First-principles data

Calculations on monoclinic Hf$_2$Pt$_2$SnGe (space group Pm) with r²SCAN yield a mean Bader basin volume (Hf) of 14.3 Å³, a mean Bader basin volume (Pt) of 25.8 Å³, a mean Bader basin volume (Sn) of 22.0 Å³ and a mean Bader basin volume (Ge) of 19.6 Å³.